First-principles data

formula & symmetry & case & functional & result \\
\hline
ScGeSe₃ & Cmc2₁, orthorhombic & electron transport & HSE06 + SOC & S (300 K, doping 1e+18 cm⁻³) 3 uV/K; S (300 K, doping 1e+19 cm⁻³) 3 uV/K; S (300 K, doping 1e+20 cm⁻³) 3 uV/K; S (300 K, doping 1e+21 cm⁻³) 0 uV/K \\
HfZrN2 & P63/mmc & - & r²SCAN & shear modulus 189 GPa; Young's modulus E 457 GPa; Poisson's coefficient ν 0.21; crystallographic density D_x 10.4 g/cm^3; bulk modulus 263 GPa; universal anisotropy index A^U 0.01 \\